Compound & Method & B/G & P-wave velocity V$_P$ [km s⁻¹] & v$_t$ [km s⁻¹] & v$_m$ [km s⁻¹] & Debye characteristic temperature [K] & Theoretical minimum κ$_L$ [W m⁻¹ K⁻¹] \\
\hline
MoO2-type technetium dioxide & r2SCAN meta-GGA & 2.04 & 7.18 & 3.91 & 4.36 & 587 & 1.7 \\